Simulation summary

According to LDA, PtMn₃N in No. 115 has a net moment per formula unit of 0.00 μB. According to GGA-PBEsol, L10 HgPt has a net moment per formula unit of 0.00 μB. At the r²SCAN level, A-type Eu2O3 in P-3m1 shows a net moment per formula unit of 12.0 μB. According to r²SCAN, Ni₅CoPtMn in No. 123 (remark: another spin order may be lower) has a net moment per formula unit of 9.74 μB. At the GGA-PBEsol level, RhCoBr₆ in No. 148 (remark: another spin order may be lower) shows a net moment per formula unit of 3.69 μB. At the r²SCAN level, Ca4TlSn3 in P4/mmm shows a net moment per formula unit of 0.00 μB. According to r²SCAN, IrMn in No. 141 has a net moment per formula unit of 0.00 μB. At the PBE+U level, Rb2CrSi3O9 in P1 (remark: another spin order may be lower) shows a net moment per formula unit of 2.00 μB. According to r2SCAN+U, NaCrVF6 in P312 has a net moment per formula unit of 0.00 μB. According to LDA, Mn₃Mg₃Se₄Te₂ in No. 156 (remark: not the ground state) has a net moment per formula unit of 15.0 μB. According to r²SCAN, SnPdMg in No. 62 has a net moment per formula unit of 0.00 μB. According to r2SCAN+U, GaCrRuO6 in P42nm has a net moment per formula unit of 0.00 μB. At the r2SCANh level, NaCs₃Ge₂Si₂ in No. 62 shows a net moment per formula unit of 0.00 μB. According to r²SCAN, RbHfF5 in Cmcm has a net moment per formula unit of 0.00 μB. According to r2SCAN+U, K₂Co(SO₄)₂·6H₂O in No. 14 has a net moment per formula unit of 3.00 μB. According to r²SCAN, Hf₂ZnCaN₄ in No. 160 has a net moment per formula unit of 0.00 μB. According to r²SCAN, Cs2SeO3 in P-3m1 has a net moment per formula unit of 0.00 μB. At the r²SCAN level, Au₂Ac₃Si₂ in No. 12 shows a net moment per formula unit of 0.00 μB. At the r²SCAN level, Hf₂CN₄ in No. 164 shows a net moment per formula unit of 0.00 μB. At the r²SCAN level, Hf₃ScN₅ in No. 2 shows a net moment per formula unit of 0.00 μB. According to r²SCAN, Cu₂PtSc in No. 139 has a net moment per formula unit of 0.00 μB. At the LDA level, YCoSb2 in P4/nmm (remark: other calculations of this phase find no net moment) shows a net moment per formula unit of 0.82 μB. At the GGA-PBEsol level, RbLuAgTe4 in P4/nmm shows a net moment per formula unit of 0.00 μB. At the r2SCAN+rVV10 level, tantalum oxytrifluoride in No. 160 shows a net moment per formula unit of 0.00 μB. According to r²SCAN, RhNi₃Th₄ in No. 11 has a net moment per formula unit of 0.00 μB. At the r2SCAN+D4 level, BiOHS in No. 4 shows a net moment per formula unit of 0.00 μB. According to r²SCAN, Pu₄US₁₀ in No. 87 has a net moment per formula unit of 18.0 μB. At the r2SCAN+rVV10 level, Cu₂BiKS₃ in No. 2 shows a net moment per formula unit of 0.00 μB. According to GGA-PBEsol, Pd₃₁MnLa₁₆B₃₂C₁₆ in No. 121 has a net moment per formula unit of 0.00 μB. At the PBE0 level, BiLa₈Ba₃F₃₂ in No. 1 (remark: the magnetic order is undecided) shows a net moment per formula unit of 1.00 μB. According to LDA, ScNi5 in P6/mmm has a net moment per formula unit of 1.46 μB. At the r²SCAN level, Ga₂C₃N₆ in No. 167 shows a net moment per formula unit of 0.00 μB.